Simulation summary

| Formula | Symmetry | Theory | Elastic tensor component C15 [GPa] |
|---|---|---|---|
| I3O9Tl | R-3 | r2SCAN+rVV10 | 10.1 |